Simulation summary

According to r2SCAN+U+rVV10, K2FeF4 (#139) has a total magnetization of 0.00 μB per formula unit.
According to r²SCAN, Pa3P4 (I-43d) has a total magnetization of 0.00 μB per formula unit.
At the r²SCAN level, Zr2AlSi (#38) shows a total magnetization of 0.00 μB per formula unit.
At the r2SCAN+U level, Ni10Si2AsO16 (R-3m) (remark: the magnetic order is undecided) shows a total magnetization of 7.40 μB per formula unit.
According to r²SCAN, K2CoPt2S4 (#12) has a total magnetization of 0.00 μB per formula unit.
At the GGA-PBEsol level, Co2FeGa (P4/mmm) (remark: other calculations of this phase find no net moment) shows a total magnetization of 4.90 μB per formula unit.
According to GGA-PBE, TiAl3O6 (R3) (remark: another spin order may be lower) has a total magnetization of 1.0 μB per formula unit.
According to r2SCAN+D4, AuI (#138) has a total magnetization of 0.00 μB per formula unit.
According to r²SCAN, half-Heusler SmNiBi (remark: 4f moments left out) has a total magnetization of 0.00 μB per formula unit.
At the HSE level, In18Mo2TeO36 (#147) shows a total magnetization of 0.00 μB per formula unit.
At the r²SCAN level, TmTa5B12 (#47) (remark: 4f moments left out) shows a total magnetization of 0.00 μB per formula unit.
At the r2SCAN+rVV10 level, Fe5Al3 (#229) shows a total magnetization of 11.9 μB per formula unit.
According to GGA-PBE, Hf11VO24 (Pmm2) (remark: another spin order may be lower) has a total magnetization of 1.00 μB per formula unit.
At the r2SCAN+rVV10 level, MgAl2Te2S2 (#166) shows a total magnetization of 0.00 μB per formula unit.
According to r2SCANh, CdZn31O16Se16 (#5) has a total magnetization of 0.00 μB per formula unit.
At the r²SCAN level, BeRe3N6 (#36) shows a total magnetization of 0.00 μB per formula unit.